monoclinic CoCaF5 (C2/m) was studied in r2SCAN+U, where its stiffness coefficient c44 equals 28.9 GPa, its stiffness coefficient c55 equals 77.1 GPa, its stiffness coefficient c66 equals 22.7 GPa, its stiffness coefficient c15 equals 22.9 GPa, its stiffness coefficient c25 equals -26.6 GPa and its stiffness coefficient c35 equals 5.7 GPa.
rhombohedral Mn4MgO8 (R-3m) was studied in r2SCAN+U, where its stiffness coefficient c11 equals 285 GPa, its stiffness coefficient c12 equals 79.3 GPa, its stiffness coefficient c13 equals 45.5 GPa, its stiffness coefficient c33 equals 128 GPa, its stiffness coefficient c44 equals 46.4 GPa and its stiffness coefficient c14 equals -1.0 GPa.
Within r2SCAN, rhombohedral Zr2BS (R-3m) is found to have a stiffness coefficient c11 of 287 GPa, a stiffness coefficient c12 of 74.0 GPa, a stiffness coefficient c13 of 82.9 GPa, a stiffness coefficient c33 of 246 GPa, a stiffness coefficient c44 of 114 GPa and a stiffness coefficient c14 of 27.4 GPa.
Within r2SCAN, orthorhombic Ir4MgB3 (Pmmm) is found to have a stiffness coefficient c11 of 565 GPa, a stiffness coefficient c12 of 127 GPa, a stiffness coefficient c13 of 136 GPa, a stiffness coefficient c22 of 508 GPa, a stiffness coefficient c23 of 148 GPa and a stiffness coefficient c33 of 376 GPa.
Within r2SCAN, orthorhombic Zn5Ni2Ca (Immm) is found to have a stiffness coefficient c44 of 17.8 GPa, a stiffness coefficient c55 of 30.9 GPa and a stiffness coefficient c66 of 40.0 GPa.
tetragonal ZnAgYLa (P4mm) was studied in r2SCAN, where its stiffness coefficient c11 equals 85.2 GPa, its stiffness coefficient c12 equals 43.3 GPa, its stiffness coefficient c13 equals 48.9 GPa, its stiffness coefficient c33 equals 84.0 GPa, its stiffness coefficient c44 equals 29.5 GPa and its stiffness coefficient c66 equals 39.1 GPa.
orthorhombic BiSnSc4N (Cmcm) was studied in r2SCAN, where its stiffness coefficient c11 equals 177 GPa, its stiffness coefficient c12 equals 42.9 GPa, its stiffness coefficient c13 equals 38.7 GPa, its stiffness coefficient c22 equals 173 GPa, its stiffness coefficient c23 equals 43.3 GPa and its stiffness coefficient c33 equals 176 GPa.
Within r2SCAN, orthorhombic AlGa5Rh6 (Immm) is found to have a stiffness coefficient c11 of 327 GPa, a stiffness coefficient c12 of 168 GPa, a stiffness coefficient c13 of 145 GPa, a stiffness coefficient c22 of 291 GPa, a stiffness coefficient c23 of 168 GPa and a stiffness coefficient c33 of 327 GPa.
MgHfAu4 (C2/m) was studied in r2SCAN, where its stiffness coefficient c44 equals 78.0 GPa, its stiffness coefficient c55 equals 50.2 GPa, its stiffness coefficient c66 equals 62.2 GPa, its stiffness coefficient c15 equals 4.9 GPa, its stiffness coefficient c25 equals -4.9 GPa and its stiffness coefficient c35 equals 24.4 GPa.
tetragonal AlFeCo2 (P4/mmm) was studied in r2SCAN, where its stiffness coefficient c11 equals 314 GPa, its stiffness coefficient c12 equals 144 GPa, its stiffness coefficient c13 equals 143 GPa, its stiffness coefficient c33 equals 303 GPa, its stiffness coefficient c44 equals 155 GPa and its stiffness coefficient c66 equals 149 GPa.
monoclinic SnCrTe3 (P21/m) was studied in r2SCAN+rVV10, where its stiffness coefficient c11 equals 79.4 GPa, its stiffness coefficient c12 equals 24.2 GPa, its stiffness coefficient c13 equals 21.4 GPa, its stiffness coefficient c22 equals 79.3 GPa, its stiffness coefficient c23 equals 16.8 GPa and its stiffness coefficient c33 equals 38.4 GPa.
tetragonal GaBa5 (P4/mmm) was studied in r2SCAN, where its stiffness coefficient c11 equals 24.6 GPa, its stiffness coefficient c12 equals 5.8 GPa, its stiffness coefficient c13 equals 5.4 GPa, its stiffness coefficient c33 equals 22.9 GPa, its stiffness coefficient c44 equals 7.4 GPa and its stiffness coefficient c66 equals 5.5 GPa.